Calculated properties

DFT (r2SCAN) gives alpha-Bi2O3 (P21/c) a phonon free energy at 50 K of 46 meV atom⁻¹, a phonon free energy at 100 K of 42 meV atom⁻¹, a phonon free energy at 200 K of 25 meV atom⁻¹, a phonon free energy at 298 K of -1 meV atom⁻¹, a phonon free energy at 600 K of -120 meV atom⁻¹ and a phonon free energy at 1000 K of -335 meV atom⁻¹.

r²SCAN+rVV10 gives half-Heusler CePdBi a phonon free energy at 50 K of 17 meV atom⁻¹, a phonon free energy at 100 K of 10 meV atom⁻¹, a phonon free energy at 200 K of -19 meV atom⁻¹, a phonon free energy at 298 K of -60 meV atom⁻¹, a phonon free energy at 600 K of -230 meV atom⁻¹ and a phonon free energy at 1000 K of -515 meV atom⁻¹.

DFT (r2SCAN) gives B2 VFe a phonon free energy at 50 K of 39 meV atom⁻¹, a phonon free energy at 100 K of 37 meV atom⁻¹, a phonon free energy at 200 K of 24 meV atom⁻¹, a phonon free energy at 298 K of 1 meV atom⁻¹, a phonon free energy at 600 K of -112 meV atom⁻¹ and a phonon free energy at 1000 K of -320 meV atom⁻¹.

r²SCAN+rVV10 gives Pt2VS6 (P-1, no. 2) a phonon free energy at 50 K of 45 meV atom⁻¹, a phonon free energy at 100 K of 42 meV atom⁻¹, a phonon free energy at 200 K of 29 meV atom⁻¹, a phonon free energy at 298 K of 7 meV atom⁻¹, a phonon free energy at 600 K of -103 meV atom⁻¹ and a phonon free energy at 1000 K of -307 meV atom⁻¹.

DFT (r2SCAN) gives NaBS2 (R-3c, no. 167) a phonon free energy at 50 K of 58 meV atom⁻¹, a phonon free energy at 100 K of 54 meV atom⁻¹, a phonon free energy at 200 K of 38 meV atom⁻¹, a phonon free energy at 298 K of 13 meV atom⁻¹, a phonon free energy at 600 K of -101 meV atom⁻¹ and a phonon free energy at 1000 K of -307 meV atom⁻¹.

r²SCAN+rVV10 predicts that CsSmSiS4 (P212121, no. 19) has a phonon free energy at 50 K of 40 meV atom⁻¹, a phonon free energy at 100 K of 35 meV atom⁻¹, a phonon free energy at 200 K of 16 meV atom⁻¹, a phonon free energy at 298 K of -13 meV atom⁻¹, a phonon free energy at 600 K of -142 meV atom⁻¹ and a phonon free energy at 1000 K of -372 meV atom⁻¹.

DFT (r2SCAN) predicts that Ba2VN3 (Cmce, no. 64) has a phonon free energy at 50 K of 57 meV atom⁻¹, a phonon free energy at 100 K of 54 meV atom⁻¹, a phonon free energy at 200 K of 39 meV atom⁻¹, a phonon free energy at 298 K of 17 meV atom⁻¹, a phonon free energy at 600 K of -91 meV atom⁻¹ and a phonon free energy at 1000 K of -290 meV atom⁻¹.

DFT (r2SCAN) gives rock-salt InP (Fm-3m, no. 225) a phonon free energy at 50 K of 26 meV atom⁻¹, a phonon free energy at 100 K of 21 meV atom⁻¹, a phonon free energy at 200 K of -1 meV atom⁻¹, a phonon free energy at 298 K of -35 meV atom⁻¹, a phonon free energy at 600 K of -181 meV atom⁻¹ and a phonon free energy at 1000 K of -435 meV atom⁻¹.

r²SCAN+rVV10 gives CuIn3P2Te2 (P-4m2) a phonon free energy at 50 K of 29 meV atom⁻¹, a phonon free energy at 100 K of 23 meV atom⁻¹, a phonon free energy at 200 K of 0.0 meV atom⁻¹, a phonon free energy at 298 K of -34 meV atom⁻¹, a phonon free energy at 600 K of -181 meV atom⁻¹ and a phonon free energy at 1000 K of -436 meV atom⁻¹.

DFT (r2SCAN) predicts that In5S5Br (Pmn21, no. 31) has a phonon free energy at 50 K of 28 meV atom⁻¹, a phonon free energy at 100 K of 23 meV atom⁻¹, a phonon free energy at 200 K of -1 meV atom⁻¹, a phonon free energy at 298 K of -35 meV atom⁻¹, a phonon free energy at 600 K of -183 meV atom⁻¹ and a phonon free energy at 1000 K of -438 meV atom⁻¹.

DFT (r2SCAN) gives BaSiTeO6 (P-31c, no. 163) a phonon free energy at 50 K of 79 meV atom⁻¹, a phonon free energy at 100 K of 77 meV atom⁻¹, a phonon free energy at 200 K of 69 meV atom⁻¹, a phonon free energy at 298 K of 54 meV atom⁻¹, a phonon free energy at 600 K of -23 meV atom⁻¹ and a phonon free energy at 1000 K of -180 meV atom⁻¹.

r²SCAN+U predicts that MgCo2V2O8 (C2/m) has a phonon free energy at 50 K of 73 meV atom⁻¹, a phonon free energy at 100 K of 72 meV atom⁻¹, a phonon free energy at 200 K of 65 meV atom⁻¹, a phonon free energy at 298 K of 50 meV atom⁻¹, a phonon free energy at 600 K of -28 meV atom⁻¹ and a phonon free energy at 1000 K of -187 meV atom⁻¹.

r²SCAN+U gives MgZnNiTi3O9 (P3, no. 143) a phonon free energy at 50 K of 71 meV atom⁻¹, a phonon free energy at 100 K of 70 meV atom⁻¹, a phonon free energy at 200 K of 64 meV atom⁻¹, a phonon free energy at 298 K of 50 meV atom⁻¹, a phonon free energy at 600 K of -26 meV atom⁻¹ and a phonon free energy at 1000 K of -183 meV atom⁻¹.

DFT (r2SCAN) predicts that KAu2O4 (I41/a, no. 88) has a phonon free energy at 50 K of 58 meV atom⁻¹, a phonon free energy at 100 K of 55 meV atom⁻¹, a phonon free energy at 200 K of 41 meV atom⁻¹, a phonon free energy at 298 K of 20 meV atom⁻¹, a phonon free energy at 600 K of -84 meV atom⁻¹ and a phonon free energy at 1000 K of -278 meV atom⁻¹.

r²SCAN+rVV10 predicts that Ag2CdSnS4 (Pm, no. 6) has a phonon free energy at 50 K of 29 meV atom⁻¹, a phonon free energy at 100 K of 22 meV atom⁻¹, a phonon free energy at 200 K of -4 meV atom⁻¹, a phonon free energy at 298 K of -41 meV atom⁻¹, a phonon free energy at 600 K of -195 meV atom⁻¹ and a phonon free energy at 1000 K of -458 meV atom⁻¹.

r²SCAN+rVV10 predicts that CH5B9Br5Cs (P4/nmm, no. 129) has a phonon free energy at 50 K of 131 meV atom⁻¹, a phonon free energy at 100 K of 128 meV atom⁻¹, a phonon free energy at 200 K of 116 meV atom⁻¹, a phonon free energy at 298 K of 99 meV atom⁻¹, a phonon free energy at 600 K of 19 meV atom⁻¹ and a phonon free energy at 1000 K of -132 meV atom⁻¹.